Simulation summary

[r2SCAN+rVV10] orthorhombic NbW2MoS8 (niobium tungsten molybdenum sulfide) (Pmm2) (remark: metallic, and in good metals electrons carry most of the heat): bulk over shear modulus = 1.57, longitudinal sound speed = 4.25 km/s, transverse sound speed = 2.49 km/s, mean sound speed = 2.76 km/s, Debye temperature = 312 K, minimum lattice thermal conductivity = 0.74 W/(m K)
[r2SCAN] rhombohedral ScHfAs2 (scandium hafnium arsenide) (R-3m) (remark: metallic, and in good metals electrons carry most of the heat): bulk over shear modulus = 1.59, longitudinal sound speed = 5.13 km/s, transverse sound speed = 3.00 km/s, mean sound speed = 3.33 km/s, Debye temperature = 365 K, minimum lattice thermal conductivity = 0.84 W/(m K)
[r2SCAN] monoclinic La4AuO7 (lanthanum gold oxide) (C2/m) (remark: metallic, and in good metals electrons carry most of the heat): bulk over shear modulus = 2.39, longitudinal sound speed = 4.94 km/s, transverse sound speed = 2.56 km/s, mean sound speed = 2.87 km/s, Debye temperature = 340 K, minimum lattice thermal conductivity = 0.89 W/(m K)
[r2SCAN] Mg2In3Sn4 (C2/m) (remark: metallic, and in good metals electrons carry most of the heat): bulk over shear modulus = 2.84, longitudinal sound speed = 2.80 km/s, transverse sound speed = 1.37 km/s, mean sound speed = 1.54 km/s, Debye temperature = 153 K, minimum lattice thermal conductivity = 0.35 W/(m K)